DFT results

At the r²SCAN level, MgCd₅S₄Se₂ (Cm, no. 8) shows a frequency of the lowest Γ-point optical mode (negative values denote imaginary frequencies) of 37.60 1/cm, an average electronic part of the relative permittivity of 5.337 and an isotropically averaged refractive index n(λ → ∞) of 2.310.
At the PBEsol+D3(BJ) level, Cs₂PdH₆ (Fm3̄m, no. 225) (at 3 gigapascals) shows a frequency of the lowest Γ-point optical mode (negative values denote imaginary frequencies) of 74.80 1/cm, an average electronic part of the relative permittivity of 3.341, an isotropically averaged refractive index n(λ → ∞) of 1.828 and an optical birefringence (extraordinary minus ordinary) of 0.000.
At the PET-OMAD-S (machine-learned potential) level, 2H-elemental silicon ((112̄0) in-plane biaxial strain of +2%, no out-of-plane cell relaxation) shows a frequency of the lowest Γ-point optical mode (negative values denote imaginary frequencies) of 100.4 1/cm.
According to HSE06, RbSnH₂ (C2, no. 5) has a frequency of the lowest Γ-point optical mode (negative values denote imaginary frequencies) of 42.05 1/cm.
According to SevenNet-0 (machine-learned potential), InCu₂Bi (Pmmn, no. 59) has a frequency of the lowest Γ-point optical mode (negative values denote imaginary frequencies) of 29.12 1/cm.
At the HSE06 level, ZnP2 (P63/mmc) (on the lattice of HgP2) (remark: doubtful: it relaxed to a cell whose proportions differ from the given one's by over 8%) shows a frequency of the lowest Γ-point optical mode (negative values denote imaginary frequencies) of -39.37 1/cm.
At the r2SCAN+D3(BJ) level, C9H5F3MoO3 (P1) (at 4 GPa) shows a frequency of the lowest Γ-point optical mode (negative values denote imaginary frequencies) of 57.27 1/cm.
According to SevenNet-0 (machine-learned potential), Ga2Al4P5As (P3m1) has a frequency of the lowest Γ-point optical mode (negative values denote imaginary frequencies) of 44.43 1/cm.
According to HSE06, MgCrBr6 (R-3) has a frequency of the lowest Γ-point optical mode (negative values denote imaginary frequencies) of 48.90 1/cm.
According to SOGGA, In₅GaAs₂Sb₄ (C2, no. 5) ((001) biaxial strain, ε = +3%) has a frequency of the lowest Γ-point optical mode (negative values denote imaginary frequencies) of 39.39 1/cm.
At the SevenNet-l3i5 (machine-learned potential) level, Ti₃Fe₂Zn (P4/mmm, no. 123) (at 2.5 gigapascals) shows a frequency of the lowest Γ-point optical mode (negative values denote imaginary frequencies) of 95.97 1/cm.
According to HSE06, ZrGaCd2 (I4/mmm) has a frequency of the lowest Γ-point optical mode (negative values denote imaginary frequencies) of 60.59 1/cm.
At the GGA-PBEsol level, AgSnGaF₆ (P312, no. 149) ((112̄0) biaxial strain, ε = -1%) shows a frequency of the lowest Γ-point optical mode (negative values denote imaginary frequencies) of -34.34 1/cm, an average electronic part of the relative permittivity of 3.166 and an isotropically averaged refractive index n(λ → ∞) of 1.779.
At the GGA-PBEsol level, B₄P₂AsSb (Pmm2, no. 25) shows a frequency of the lowest Γ-point optical mode (negative values denote imaginary frequencies) of 134.0 1/cm.
According to PET-MAD-S 1.6 (machine-learned potential), Mg₂Y₂CuAu₃ (I4mm, no. 107) has a frequency of the lowest Γ-point optical mode (negative values denote imaginary frequencies) of 32.18 1/cm.
At the PET-MAD-S 1.6 (machine-learned potential) level, Sr2AuN (R3m) shows a frequency of the lowest Γ-point optical mode (negative values denote imaginary frequencies) of 66.92 1/cm.